With LDA, we obtain for monoclinic ZnTiWO6 [#8] a volume of the conventional unit cell (18 atoms) of 203.8 Å³.
With AM05, we obtain for cubic SrLa [#221] a unit cell volume of 84.32 Å³, a number of formula units Z of 1 and a volume per atom of 42.16 Å³.
With r²SCAN, we obtain for rhombohedral Hg2STe [#160] a conventional cell volume (hexagonal axes, 12 atoms) of 369.2 Å³ and a volume per atom of 30.77 Å³.
With r²SCAN+SOC, we obtain for tetragonal HfNb3 [#123] a unit cell volume (Z = 1) of 75.54 Å³.
With r²SCAN, we obtain for fluorite-type lutetium dihydride [#225] a unit cell volume of 124.4 Å³ and a number of formula units Z of 4.
With SOGGA, we obtain for tetragonal CdHgZn2S4 [#111] a cell volume V of 174.0 Å³, a number of formula units Z of 1 and a volume per atom of 21.75 Å³.
Calculations on monoclinic CaMn2O4 [#14] with r²SCAN+U yield a unit cell volume of 173.2 Å³ and a number of formula units Z of 2.
Calculations on hexagonal iron palladium [#187] with EAM (force field) yield a volume of the unit cell (2 atoms) of 26.62 Å³.
Calculations on monoclinic Mg6Bi3Sb [#8] with PET-OMAD-S (machine-learned potential) yield a conventional cell volume of 541.5 Å³, a number of atoms in the cell of 20 and a volume per atom of 27.08 Å³.
With r²SCAN, we obtain for TiCoAs2 [P-3m1] a unit cell volume of 62.52 Å³ and a number of atoms in the cell of 4.
With PBEsol, we obtain for TiB12C2 [R-3m] a cell volume (hexagonal axes, 45 atoms) of 342.1 Å³.
Calculations on monoclinic Co6CuAu [#10] with PET-OMat-S (machine-learned potential) yield a cell volume of 95.97 Å³ and a number of formula units Z of 1.
With HSEsol, we obtain for tetragonal Zr2Ga [#140] a unit cell volume (12 atoms) of 238.0 Å³ and a volume per atom of 19.83 Å³.
With PBEsol, we obtain for alpha-TiO [C2/m] a volume of the conventional unit cell (20 atoms) of 208.7 Å³.
Calculations on tetragonal ScZr2In [#123] with r²SCAN+rVV10 yield a cell volume V (4 atoms) of 88.80 Å³ and a volume per atom of 22.20 Å³.
With MACE-MPA-0 (machine-learned potential), we obtain for monoclinic Sn3SiGe2O12 [#3] a unit cell volume of 294.3 Å³ and a number of atoms in the cell of 18.